Simulation summary

Q: What does r2SCAN give for stannite ZnCu₂SiSe₄?
A: The mean Bader basin volume (Cu) is 15.0 Å³, the mean Bader basin volume (Zn) is 14.8 Å³, the mean Bader basin volume (Si) is 9.5 Å³ and the mean Bader basin volume (Se) is 28.7 Å³.

Task: estimate the r²SCAN+rVV10 result for La₂CaBaTe₄ (space group P2/m).
Answer: states at the Fermi level per eV per atom of its element (Ba 5d) 0.50, states at the Fermi level per eV per atom of its element (Ca 3d) 0.28, states at the Fermi level per eV per atom of its element (La 5d) 1.19, states at the Fermi level per eV per atom of its element (La 4f) 0.18, states at the Fermi level per eV per atom of its element (Te 5s) 0.003 and states at the Fermi level per eV per atom of its element (Te 5p) 0.068

Task: estimate the r²SCAN with HSE06 band edges result for a Mo interstitial in MoO₃ (space group P6₃/m) (host decomposition products as atomic reservoirs) (remark: further charges may be stable).
Answer: formation energy with Fermi level at valence band top (charge 0) 8.11 eV and formation energy with Fermi level at valence band top (charge -2) 17.16 eV

Task: estimate the r2SCAN result for PtCu2Au5 (space group Pbam).
Answer: mean interband ε2 from 800 to 2500 nm 36

Task: estimate the GW (G0W0@r²SCAN) result for Sc₂GeO₅ (space group C2/c).
Answer: calculated least direct gap 7.15 eV, quasiparticle weight at valence top 0.77, quasiparticle weight at conduction bottom 0.81, calculated band gap with spin-orbit coupling 7.12 eV and calculated least direct gap with spin-orbit coupling 7.15 eV

Q: What does r2SCAN give for CaPdAgGe2 (space group I-4m2)?
A: The bulk modulus is 87 GPa.

Q: What does r2SCAN give for Ga₂Ag₃La₃ (space group Cmcm)?
A: The field gradient Vzz (Ga) is 3.10 ×10²¹ V/m², the field gradient's asymmetry (Ga) is 0.89, the quadrupole coupling size (Ga) is 12.8 MHz and the highest NQR line (Ga) is 7.20 MHz.

Task: estimate the HSE06 result for IrAgCsF₆ (space group C2).
Answer: calculated least direct gap 2.17 eV

Q: What does r²SCAN+SOC give for KUVO6 (space group P21/c)?
A: The r2SCAN gap with the coupling is 2.01 eV.

Task: estimate the r²SCAN+rVV10 result for PdTe (101̄0) [P6₃/mmc] grown on Bi₂MgO₆ (110) [P4₂/mnm].
Answer: shortest distance across 1.95 Å and interface dipole -1.84 eV

Task: estimate the r2SCAN result for RhTiSi (space group Pnma).
Answer: magnetic moment 0.0 μB per atom

Q: What does HSE06+SOC give for free carriers (electrons) in Mg₂GeO₄ (space group Pnma)?
A: The highest power factor over relaxation time (300 K) is 2.6 ×10¹⁰ W/(m K² s), the highest power factor over relaxation time (600 K) is 7.2 ×10¹⁰ W/(m K² s) and the highest power factor over relaxation time (900 K) is 13 ×10¹⁰ W/(m K² s).

Q: What does r²SCAN+SOC give for holes in SrZrF6 (space group Cmme)?
A: The Seebeck coefficient at 300 K (doping 1e+18 per cm³) is 700 μV/K, the Seebeck coefficient at 300 K (doping 1e+19 per cm³) is 502 μV/K, the Seebeck coefficient at 300 K (doping 1e+20 per cm³) is 309 μV/K and the Seebeck coefficient at 300 K (doping 1e+21 per cm³) is 146 μV/K.

Q: What does HSE06 give for HfTi4Se10 (space group P-3m1) (remark: doubtful: it includes the strain energy of another functional's geometry)?
A: The formation energy is -1.3 eV per atom.

Task: estimate the r2SCAN result for Sr2TeF2 (space group I4/mmm) (at 600 K).
Answer: lattice thermal conductivity within one 100 nm grain (a) 1.8 W/(m K), lattice thermal conductivity within one 100 nm grain (b) 1.8 W/(m K) and lattice thermal conductivity within one 100 nm grain (c) 1.1 W/(m K)

Q: What does r2SCAN give for Ta7Nb8TlC16 (space group P-1)?
A: The shear modulus is 193 GPa and the Young's modulus is 477 GPa.